Simulation summary

TiW2SiB4 (Pmmm); DFT (PBE); net magnetic moment per f.u.: 0.00 μ_B